Simulation summary

compound, symmetry, method, result
Hf₂MnIr₂NiAl₂, "P4̄m2, No. 115", r2SCAN meta-GGA, cell volume V (8 atoms) 117.9 Å³
AlGa₃N₃As, "Cm, No. 8", DFT (PBEsol), cell volume V (Z = 2) 218.1 Å³; volume per atom 13.63 Å³
tetragonal lanthanum orthovanadate, -, r2SCAN+D3, cell volume V (24 atoms) 361.7 Å³
K₂CsOI, "P4/mmm, No. 123", DFT (PBEsol), cell volume V 165.2 Å³; number of formula units Z 1; volume per atom 33.04 Å³
beta-PtAl, -, EAM (force field), cell volume V (2 atoms) 30.84 Å³
NdPt₃Si₂, "Imma, No. 74", DFT (PBEsol), cell volume V (24 atoms) 408.0 Å³
La₃NI₃, "I4₁32, No. 214", r2SCAN+rVV10, cell volume V 1690 Å³; number of atoms in the cell 56; volume per atom 30.17 Å³
BaMgSe2, Cmc21, r2SCAN+rVV10, cell volume V 512.6 Å³; number of formula units Z 4